As4La5Te in Immm was studied in r²SCAN+rVV10, where its resistivity times mean free path along worst axis equals 52.4 ×10⁻¹⁶ Ω m². Within r2SCAN, Ir4Sb3SnSr2 in P-4m2 is found to have a resistivity times mean free path along worst axis of 83.2 ×10⁻¹⁶ Ω m².